Simulation summary

Q: What does r2SCAN+rVV10 with HSE06 band edges give for CsICl₂(123̄2) with an AlInAs₂(100) [zincblende (110)] overlayer?
A: The valence offset (film less substrate) is 1.29 eV and the conduction offset (film less substrate) is -0.52 eV.

Q: What does r2SCAN+rVV10 with HSE06 band edges give for cubic CdS(100) with a SnO(001) overlayer?
A: The valence offset (film less substrate) is 1.01 eV and the conduction offset (film less substrate) is -0.858 eV.